DFT results

| formula | space group | theory | result |
|---|---|---|---|
| orthorhombic CuLuSrS3 | No. 63 | r2SCAN | C11 148 GPa; C12 39.7 GPa; C13 26.6 GPa; C22 99.1 GPa; C23 34.3 GPa; C33 125 GPa |
| Sc4NiIn3 | P4/mmm | r2SCAN | C11 123 GPa; C12 57.6 GPa; C13 61.3 GPa; C33 111 GPa; C44 57.5 GPa; C66 49.1 GPa |
| triclinic C28H22N2O18Sm2 | No. 2 | r2SCAN+rVV10 | C24 -4.6 GPa; C25 7.4 GPa; C26 0.4 GPa; C34 -18.0 GPa; C35 27.2 GPa; C36 -12.2 GPa |
| V2OF5 | P1 | r2SCAN+U | C11 80.2 GPa; C12 4.8 GPa; C13 -7.1 GPa; C22 124 GPa; C23 28.9 GPa; C33 57.1 GPa |
| hexagonal Ti6Ge2Sb | No. 189 | r2SCAN | C11 225 GPa; C12 95.9 GPa; C13 97.2 GPa; C33 169 GPa; C44 75.2 GPa |
| triclinic C15H12N4OS | No. 2 | r2SCAN+rVV10 | C45 2.4 GPa; C46 0.8 GPa; C56 0.8 GPa |
| triclinic Ga7In5 | No. 1 | r2SCAN | C11 83.2 GPa; C12 38.0 GPa; C13 30.7 GPa; C22 58.5 GPa; C23 36.4 GPa; C33 66.7 GPa |
| monoclinic Ag5Pd2Sr4 | No. 10 | r2SCAN | C44 23.2 GPa; C55 12.4 GPa; C66 22.2 GPa; C15 -10.6 GPa; C25 0.5 GPa; C35 -2.2 GPa |
| cubic Cu8Ca3 | No. 229 | r2SCAN | C11 112 GPa; C12 52.5 GPa; C44 34.9 GPa |
| monoclinic CaSb2F12 | No. 5 | r2SCAN+rVV10 and r2SCAN | C44 10.6 GPa; C55 16.3 GPa; C66 8.8 GPa; C15 4.8 GPa; C25 -5.1 GPa; C35 -0.2 GPa |
| monoclinic Co3NiTlO8 | No. 12 | r2SCAN+U | C11 265 GPa; C12 72.7 GPa; C13 40.8 GPa; C22 291 GPa; C23 44.1 GPa; C33 146 GPa |
| orthorhombic Nb2Hf3B6 | No. 65 | r2SCAN | C44 215 GPa; C55 245 GPa; C66 207 GPa |
| monoclinic Sn3GaCa3 | No. 12 | r2SCAN | C44 25.3 GPa; C55 24.3 GPa; C66 12.1 GPa; C15 0.2 GPa; C25 3.6 GPa; C35 -2.5 GPa |
| monoclinic MoOF4 (molybdenum oxytetrafluoride) | No. 14 | r2SCAN+rVV10 | C11 39.3 GPa; C12 11.7 GPa; C13 12.0 GPa; C22 24.9 GPa; C23 10.3 GPa; C33 26.4 GPa |
| orthorhombic NbAgRb2S4 | No. 70 | r2SCAN+rVV10 | C11 69.6 GPa; C12 12.1 GPa; C13 10.2 GPa; C22 28.9 GPa; C23 11.3 GPa; C33 30.6 GPa |
| ZnTi(SO4)3 | R3c | r2SCAN | C11 96.5 GPa; C12 29.7 GPa; C13 77.4 GPa; C33 148 GPa; C44 55.4 GPa; C14 -13.3 GPa |